Calculated properties

r²SCAN gives Ir4MgSc3 (space group R-3m) (remark: metallic, and in good metals electrons carry most of the heat) a Pugh ratio (K/G) of 2.13, a compressional wave velocity of 4.86 km/s, a sound velocity vT (shear mode) of 2.61 km/s, a mean sound velocity vm of 2.91 km/s, a ΘD of 344 K and a κ_min of 0.88 W m-1 K-1.